Simulation summary

Within PET-MAD-S 1.6 (machine-learned potential), K2NaInI4 (P2/m, no. 10) is found to have a unit-cell volume of 326.7 Å³ and a number of formula units Z of 1.
Within r2SCAN+rVV10, La2OsGe2 (Cmcm, no. 63) is found to have a unit-cell volume of 476.2 Å³ and a number of formula units Z of 4.
CaMgW2O8 (I-4, no. 82) was studied in GGA-PBEsol, where its unit-cell volume equals 284.0 Å³ and its number of atoms in the cell equals 24.
LuTaO4 (Cmc21) was studied in HSE06 hybrid DFT, where its unit-cell volume (Z = 4) equals 314.2 Å³.
Within r2SCAN+U, Ce6PuO12 (R-3, no. 148) is found to have a unit-cell volume (hexagonal axes, Z = 3) of 890.3 Å³.
Within r2SCAN meta-GGA, Y2MoAl3 (R-3m, no. 166) is found to have a unit-cell volume (hexagonal axes, Z = 3) of 362.2 Å³ and a volume per atom of 20.12 Å³.
Within PBE+U, SrV2CrO7 (Pmmn, no. 59) is found to have a unit-cell volume of 316.1 Å³, a number of formula units Z of 2 and a volume per atom of 14.37 Å³.
Within optB88-vdW, Ga2AlP2As (P3m1, no. 156) is found to have a unit-cell volume (Z = 1) of 133.5 Å³.